DFT results

Crystal & Symmetry & Case & Theory & ΔE_H* (HSE06+D4) [eV] \\
\hline
orthorhombic Hf$_4$GaN$_2$(130) surface & Cmcm, no. 63 & - & the study of adsorption in HSE06+D4 (starting from r²SCAN's structures) & -1.54 \\
D022-TiGa$_3$(112) surface & - & slab: large & the study of adsorption in HSE06+D4 (starting from r²SCAN's structures) & -0.33 \\
monoclinic Ta$_2$NbTe$_6$(20$\bar{1}$) surface & C2/m, no. 12 & - & the study of adsorption in HSE06+D4 (starting from r²SCAN+rVV10's structures) & 0.25 \\